Simulation summary

Zr-Ti compound ZrTi (Amm2) | DFT-r2SCAN | elastic constant (C44) 46.1 GPa | elastic constant (C55) 45.8 GPa | elastic constant (C66) 41.6 GPa
Sc2SiSe (P4/mmm) | DFT-r2SCAN | elastic constant (C11) 137 GPa | elastic constant (C12) 84.7 GPa | elastic constant (C13) 30.0 GPa | elastic constant (C33) 207 GPa | elastic constant (C44) 42.6 GPa | elastic constant (C66) 78.9 GPa
C15H15Cl5Cu5N3S3 (Cm) | r2SCAN+rVV10 | elastic constant (C44) 13.6 GPa | elastic constant (C55) 12.6 GPa | elastic constant (C66) 11.8 GPa | elastic constant (C15) -11.2 GPa | elastic constant (C25) -10.6 GPa | elastic constant (C35) -6.0 GPa
Hf-Ni-Ga compound HfNi6Ga (P4/mmm) | DFT-r2SCAN | elastic constant (C11) 284 GPa | elastic constant (C12) 151 GPa | elastic constant (C13) 171 GPa | elastic constant (C33) 263 GPa | elastic constant (C44) 130 GPa | elastic constant (C66) 111 GPa
Rh4Sn3Ge (rhodium tin germanide) (Pm) | DFT-r2SCAN | elastic constant (C46) -3.9 GPa
MgRu2As2 (magnesium ruthenium arsenide) (I4/mmm) | DFT-r2SCAN | elastic constant (C11) 220 GPa | elastic constant (C12) 131 GPa | elastic constant (C13) 84.3 GPa | elastic constant (C33) 202 GPa | elastic constant (C44) 16.8 GPa | elastic constant (C66) 94.9 GPa
Sr-Zn-Ga-Sn compound Sr2Zn4Ga3Sn (P-4m2) | DFT-r2SCAN | elastic constant (C11) 100 GPa | elastic constant (C12) 24.0 GPa | elastic constant (C13) 41.8 GPa | elastic constant (C33) 102 GPa | elastic constant (C44) 32.5 GPa | elastic constant (C66) 32.0 GPa
Li3NbO4 (P2/c) | DFT-r2SCAN | elastic constant (C44) 55.0 GPa | elastic constant (C55) 55.0 GPa | elastic constant (C66) 63.6 GPa | elastic constant (C15) 27.3 GPa | elastic constant (C25) -31.5 GPa | elastic constant (C35) -15.4 GPa
Sn3GeS4 (Pm) | r2SCAN+rVV10 | elastic constant (C44) 26.6 GPa | elastic constant (C55) 24.9 GPa | elastic constant (C66) 38.5 GPa | elastic constant (C15) -0.7 GPa | elastic constant (C25) 1.6 GPa | elastic constant (C35) 0.7 GPa
MnB2O4 (P21/c) | r2SCAN+U | elastic constant (C46) 8.7 GPa
GaInZnTe2Se2 (P1) | r2SCAN+rVV10 | elastic constant (C45) 0.0 GPa | elastic constant (C46) 0.1 GPa | elastic constant (C56) 0.0 GPa
La-Au-Al compound LaAu8Al2 (P-1) | DFT-r2SCAN | elastic constant (C45) -1.7 GPa | elastic constant (C46) 4.3 GPa | elastic constant (C56) 5.9 GPa
MgHgS2 (magnesium mercury sulfide) (Cm) | DFT-r2SCAN | elastic constant (C46) 6.3 GPa
Sr5YS6 (C2/m) | r2SCAN+rVV10 | elastic constant (C46) 16.3 GPa
La-Ir-Zn compound La2IrZn (P21/m) | DFT-r2SCAN (remark: elastically unstable) | elastic constant (C46) -5.4 GPa
Sc6SbP3S2 (C2/m) | DFT-r2SCAN | elastic constant (C46) -6.0 GPa
Na2Ga3Sb3 (sodium gallium antimonide) (Pnma) | r2SCAN+rVV10 | elastic constant (C11) 49.3 GPa | elastic constant (C12) 17.5 GPa | elastic constant (C13) 17.9 GPa | elastic constant (C22) 87.9 GPa | elastic constant (C23) 29.2 GPa | elastic constant (C33) 85.9 GPa
NiPS4 (P-1) | r2SCAN+rVV10 | elastic constant (C44) 30.8 GPa | elastic constant (C55) 9.6 GPa | elastic constant (C66) 11.4 GPa | elastic constant (C14) 6.0 GPa | elastic constant (C15) -1.4 GPa | elastic constant (C16) -3.3 GPa
Sc4NiSi8 (scandium nickel silicide) (Pmm2) | DFT-r2SCAN | elastic constant (C11) 247 GPa | elastic constant (C12) 57.6 GPa | elastic constant (C13) 39.5 GPa | elastic constant (C22) 197 GPa | elastic constant (C23) 66.3 GPa | elastic constant (C33) 139 GPa
MgAl2(AsO4)2(OH)2·8H2O (P-1) | DFT-r2SCAN | elastic constant (C24) -8.4 GPa | elastic constant (C25) 1.5 GPa | elastic constant (C26) -1.6 GPa | elastic constant (C34) -11.4 GPa | elastic constant (C35) -0.1 GPa | elastic constant (C36) -1.7 GPa
C14H10N6 (P-1) | r2SCAN+rVV10 | elastic constant (C45) 1.1 GPa | elastic constant (C46) -2.7 GPa | elastic constant (C56) 0.2 GPa
Sr2NiRhO6 (strontium nickel rhodium oxide) (I4/m) | r2SCAN+U | elastic constant (C16) -2.0 GPa
C24H40N2O4 (P-1) | r2SCAN+rVV10 | elastic constant (C11) 19.8 GPa | elastic constant (C12) 12.2 GPa | elastic constant (C13) 12.6 GPa | elastic constant (C22) 21.1 GPa | elastic constant (C23) 11.3 GPa | elastic constant (C33) 49.1 GPa
Ti-Ir-Au compound Ti2IrAu (P4/mmm) | DFT-r2SCAN | elastic constant (C11) 297 GPa | elastic constant (C12) 96.6 GPa | elastic constant (C13) 162 GPa | elastic constant (C33) 234 GPa | elastic constant (C44) 86.5 GPa | elastic constant (C66) 51.0 GPa